Calculated properties

Task: estimate the r2SCAN+U result for the nickel manganese fluoride NiMnF₆ (R-3).
Answer: unit cell volume (hexagonal axes) 275.3 Å³ and number of formula units Z 3

Q: What does r2SCAN+rVV10 give for MoVS₄F (P-1)?
A: The unit cell volume is 507.6 Å³ and the number of formula units Z is 4.

Task: estimate the r²SCAN result for intermetallic Cu₃Co₂Ni (P-3m1).
Answer: unit cell volume 67.74 Å³, number of formula units Z 1 and volume per atom 11.29 Å³

Task: estimate the GGA-PBEsol result for W₂ZrHfN₄O₄ (Cm).
Answer: unit cell volume 330.2 Å³, number of formula units Z 2 and volume per atom 13.76 Å³

Task: estimate the r²SCAN result for KYIn2Br6 (R3).
Answer: unit cell volume (hexagonal axes) 1140 Å³ and number of formula units Z 3

Task: estimate the r²SCAN result for Cu2Zn3O4 (P-3m1).
Answer: unit cell volume (9 atoms) 89.46 Å³

Task: estimate the GGA-PBEsol result for Ti₂N₂O (I4/mmm).
Answer: unit cell volume 139.5 Å³ and number of formula units Z 2

Task: estimate the vdW-DF2 result for cubic BaZrO3 (Pm-3m).
Answer: unit cell volume 79.78 Å³ and number of formula units Z 1

Q: What does r2SCAN+D4 give for matlockite-type BaFCl (P4/nmm)?
A: The unit cell volume (Z = 2) is 139.2 Å³ and the volume per atom is 23.21 Å³.

Q: What does optB86b-vdW give for face-centered cubic Au?
A: The unit cell volume is 69.94 Å³ and the number of atoms in the cell is 4.

Task: estimate the r2SCAN+SOC result for intermetallic Rh₂Sn₃Pb (Fmm2).
Answer: unit cell volume 487.5 Å³, number of atoms in the cell 24 and volume per atom 20.31 Å³

Q: What does r²SCAN give for intermetallic La₈CoIrPt₂ (P2/m)?
A: The unit cell volume (12 atoms) is 390.0 Å³ and the volume per atom is 32.50 Å³.

Q: What does r²SCAN give for intermetallic CeRhGa (Pnma)?
A: The unit cell volume (12 atoms) is 238.3 Å³.

Task: estimate the SevenNet-0 (machine-learned potential) result for half-Heusler PdScSb.
Answer: unit cell volume (12 atoms) 258.5 Å³

Q: What does SevenNet-0 (machine-learned potential) give for the zinc scandium aluminum oxide Zn₂ScAl₃O₈ (R-3m)?
A: The unit cell volume (hexagonal axes) is 434.2 Å³ and the number of atoms in the cell is 42.

Task: estimate the GGA-PBE result for intermetallic Ni₂HgSn (P6mm).
Answer: unit cell volume (Z = 3) 216.7 Å³

Q: What does r²SCAN give for La2InCuSi2 (P-6m2)?
A: The unit cell volume is 142.1 Å³ and the number of atoms in the cell is 6.

Q: What does PET-OMat-S (machine-learned potential) give for intermetallic RuIrNi (P3m1)?
A: The unit cell volume (3 atoms) is 39.72 Å³ and the volume per atom is 13.24 Å³.

Task: estimate the r²SCAN result for K₃CsB₁₂H₃₂ (Pmm2).
Answer: unit cell volume 492.0 Å³ and number of formula units Z 1

Task: estimate the r²SCAN result for intermetallic Sr₃Pd₂Au₃ (Cmcm).
Answer: unit cell volume 829.1 Å³ and number of formula units Z 4

Q: What does AM05 give for AlB2-type ScB₂?
A: The unit cell volume (Z = 1) is 29.51 Å³ and the volume per atom is 9.838 Å³.

Task: estimate the TM result for stannite SnCdAg₂S₄.
Answer: unit cell volume (Z = 2) 387.6 Å³ and volume per atom 24.23 Å³

Q: What does GGA-PBEsol give for the barium gold germanide BaAu₃Ge (I4mm)?
A: The unit cell volume (Z = 2) is 229.5 Å³.

Task: estimate the GGA-PBEsol result for intermetallic Mg₃PtPd (Cmcm).
Answer: unit cell volume 330.5 Å³ and number of atoms in the cell 20